Simulation summary

At the DFT (r2SCAN) level, monoclinic MgTiSiO5 [Cc, #9] (300 K) shows a 100 × F_cubic/F_harmonic at classical thermal displacements of 14, a 100 × τ_4ph⁻¹/τ_total⁻¹ for heat-carrying modes of 9 and a percentage of lattice thermal conductivity from wave-like tunnelling of 21.